First-principles data

| Formula | Symmetry | Theory | Remark | Result |
|---|---|---|---|---|
| AlO<sub>6</sub>Sc<sub>2</sub>Y | R-3 | PET-MAD-S 1.6+D3(BJ) (machine-learned potential) | - | cell volume (hexagonal axes, 30 atoms) 350.4 Å³ |
| La6Pb3O2 | I4/mmm | DFT-PBEsol | - | cell volume 628.2 Å³; number of atoms in the cell 22 |
| α-quartz GeO<sub>2</sub> | - | rVV10 | - | cell volume (9 atoms) 123.8 Å³ |
| Ho<sub>6</sub>Zn<sub>23</sub> | Fm-3m | DFT-r2SCAN | - | cell volume 1952 Å³; number of atoms in the cell 116 |
| CaYAlO4 | Aem2 | DFT-r2SCAN | - | cell volume (28 atoms) 314.4 Å³ |
| PdSi | P2<sub>1</sub>3 | PET-OMAD-S (machine-learned potential) | - | cell volume 111.3 Å³; number of atoms in the cell 8 |
| Cu<sub>2</sub>In | Cmcm | DFT-r2SCAN | - | cell volume (12 atoms) 179.8 Å³; volume per atom 14.99 Å³ |
| CdMg<sub>3</sub>O<sub>6</sub>Zn<sub>2</sub> | Cm | DFT-PBEsol | - | cell volume 300.5 Å³; number of formula units Z 2 |
| Co<sub>2</sub>LaMn<sub>2</sub>P<sub>4</sub>Y | C222 | DFT-HSE06 | - | cell volume 288.5 Å³; number of atoms in the cell 20 |
| HfCo2Ga | Fm-3m | HSE12 | doubtful | cell volume 237.7 Å³; number of atoms in the cell 16; volume per atom 14.86 Å³ |
| defect chalcopyrite Ga<sub>2</sub>HgS<sub>4</sub> | - | r2SCAN+rVV10 | - | cell volume (14 atoms) 313.3 Å³ |
| CuGe<sub>2</sub>IrLa | I-4m2 | r2SCAN+SOC | - | cell volume (10 atoms) 185.9 Å³; volume per atom 18.59 Å³ |
| Al<sub>3</sub>Mg<sub>2</sub>Rh | P6<sub>3</sub>/mmc | DFT-r2SCAN | - | cell volume 200.2 Å³; number of atoms in the cell 12 |
| Al<sub>18</sub>Ta<sub>4</sub>TiW | Cmmm | EAM (force field) | - | cell volume 830.3 Å³; number of atoms in the cell 48; volume per atom 17.30 Å³ |
| O<sub>31</sub>Se<sub>16</sub> | P1 | r2SCAN+rVV10 | - | cell volume (Z = 1) 691.8 Å³ |
| C<sub>5</sub>Mo<sub>2</sub>Si<sub>2</sub>Ti | P3m1 | vdW-DF-cx | - | cell volume (Z = 1) 119.0 Å³; volume per atom 11.90 Å³ |
| Ca2GeP2 | Cmc21 | DFT-HSE06 | - | cell volume 450.5 Å³; number of formula units Z 4 |
| CrSi<sub>2</sub> | P6<sub>4</sub>22 | DFT-PBE | - | cell volume (9 atoms) 106.9 Å³; volume per atom 11.88 Å³ |
| Al<sub>3</sub>GaIn<sub>2</sub>Sb<sub>6</sub> | P-4m2 | r2SCAN+SOC | - | cell volume 373.7 Å³; number of atoms in the cell 12; volume per atom 31.14 Å³ |
| NiVZr | Cmcm | DFT-PBE | - | cell volume 369.1 Å³; number of formula units Z 8 |
| LaPSc | I4/mmm | PET-OMat-S (machine-learned potential) | - | cell volume (12 atoms) 280.9 Å³ |
| SbScSe<sub>2</sub> | P2<sub>1</sub>/m | r2SCAN+rVV10 | - | cell volume 469.1 Å³; number of atoms in the cell 16 |
| Zr4AuIn | P2/m | DFT-r2SCAN | - | cell volume (6 atoms) 129.5 Å³ |
| Sr2SnTiO6 | Fm-3m | DFT-PBEsol | - | cell volume (Z = 4) 504.5 Å³; volume per atom 12.61 Å³ |
| Br<sub>2</sub>Cl<sub>5</sub>P<sub>2</sub> | R3 | r2SCAN+D4 | - | cell volume (hexagonal axes, Z = 6) 1676 Å³ |
| rock-salt CdS | Fm-3m | HSEsol | - | cell volume 156.6 Å³; number of formula units Z 4 |
| AsCuHfSi | P4/nmm | DFT-r2SCAN | - | cell volume (8 atoms) 126.9 Å³ |
| ordered Zn<sub>0.25</sub>Cd<sub>0.75</sub>At<sub>2</sub> | P-3m1 | PET-MAD-S 1.6+D3(BJ) (machine-learned potential) | - | cell volume 437.9 Å³; number of atoms in the cell 12; volume per atom 36.49 Å³ |
| VPd | P4/nmm | DFT-PBEsol | - | cell volume 55.40 Å³; number of atoms in the cell 4; volume per atom 13.85 Å³ |
| Mo<sub>5</sub>TaW<sub>2</sub> | I4/mmm | DFT (LDA) | - | cell volume (16 atoms) 245.8 Å³; volume per atom 15.36 Å³ |
| CN<sub>3</sub>Np<sub>4</sub> | Pm-3m | DFT-r2SCAN | - | cell volume (Z = 1) 124.9 Å³ |
| Ge<sub>3</sub>Sn | P2<sub>1</sub>/m | PET-OMAD-S (machine-learned potential) | - | cell volume 205.2 Å³; number of formula units Z 2 |